At the r²SCAN level, tetragonal NaAlH₄ shows an Al 3p orbital occupancy per atom of 1.8, a normalized first moment of the occupied Al 3p projected density of states about the VBM of -1.53 eV, a H 1s orbital occupancy per atom of 1.3 and a normalized first moment of the occupied H 1s projected density of states about the VBM of -1.63 eV.

According to r2SCAN+rVV10, orthorhombic La₅Si₂Te₂ in Cmce has a Te 5s orbital occupancy per atom of 1.6, a Te 5s-band center vs. EF (occupied states) of -12.03 eV, a Te 5p orbital occupancy per atom of 4.3 and a Te 5p-band center vs. EF (occupied states) of -3.84 eV.

At the r2SCAN+U level, trigonal Tl₃Zn₂MnF₉ in P3̄m1 shows a Tl 6s orbital occupancy per atom of 1.9, a normalized first moment of the occupied Tl 6s projected density of states about the VBM of -2.73 eV, a Tl 6p orbital occupancy per atom of 0.5, a normalized first moment of the occupied Tl 6p projected density of states about the VBM of -4.23 eV, a Zn 3d orbital occupancy per atom of 10 and a normalized first moment of the occupied Zn 3d projected density of states about the VBM of -4.62 eV.

At the r²SCAN level, tetragonal Mn₂CoNi₂PtAl₂ in P4̄m2 shows a Mn 3d orbital occupancy per atom of 5.6, a Mn 3d-band center vs. EF (occupied states) of -2.92 eV, a Co 3d orbital occupancy per atom of 7.9, a Co 3d-band center vs. EF (occupied states) of -2.35 eV, a Ni 3d orbital occupancy per atom of 8.8 and a Ni 3d-band center vs. EF (occupied states) of -2.61 eV.

At the r²SCAN level, tetragonal K₂TlPaF₈ in I4̄m2 shows a K 3p orbital occupancy per atom of 6.0, a normalized first moment of the occupied K 3p projected density of states about the VBM of -10.74 eV, a Tl 6s orbital occupancy per atom of 1.9, a normalized first moment of the occupied Tl 6s projected density of states about the VBM of -1.46 eV, a Tl 6p orbital occupancy per atom of 0.4 and a normalized first moment of the occupied Tl 6p projected density of states about the VBM of -3.25 eV.

At the r²SCAN level, tetragonal Ti₂Ni₉Sb in P4/mmm shows a Sb 5p orbital occupancy per atom of 3.6 and a Sb 5p-band center vs. EF (occupied states) of -5.52 eV.

At the r²SCAN level, orthorhombic Ca₂AuP in Amm2 shows an Au 5d orbital occupancy per atom of 9.8, an Au 5d-band center vs. EF (occupied states) of -4.55 eV, a P 3p orbital occupancy per atom of 4.8 and a P 3p-band center vs. EF (occupied states) of -1.84 eV.

According to r²SCAN, cubic W₂Cu₃Ga₈ in I4̄3d has a W 5d orbital occupancy per atom of 5.4, a W 5d-band center vs. EF (occupied states) of -2.85 eV, a Cu 3d orbital occupancy per atom of 9.7, a Cu 3d-band center vs. EF (occupied states) of -3.70 eV, a Ga 4s orbital occupancy per atom of 1.1 and a Ga 4s-band center vs. EF (occupied states) of -7.03 eV.

At the r2SCAN+rVV10 level, hexagonal BaPtTe in P6̄m2 shows a Te 5p orbital occupancy per atom of 4.8 and a Te 5p-band center vs. EF (occupied states) of -4.24 eV.

At the r²SCAN level, monoclinic V₅Ru₂ in C2/m shows a V 3d orbital occupancy per atom of 3.9, a V 3d-band center vs. EF (occupied states) of -1.99 eV, a Ru 4d orbital occupancy per atom of 7.3 and a Ru 4d-band center vs. EF (occupied states) of -3.41 eV.

According to r²SCAN, thortveitite-type Sc₂Ge₂O₇ has an O 2p orbital occupancy per atom of 5.0 and a normalized first moment of the occupied O 2p projected density of states about the VBM of -1.94 eV.

According to r²SCAN, monoclinic Al₂Ge₂O₇ in C2/c has an O 2p orbital occupancy per atom of 5.1 and a normalized first moment of the occupied O 2p projected density of states about the VBM of -2.55 eV.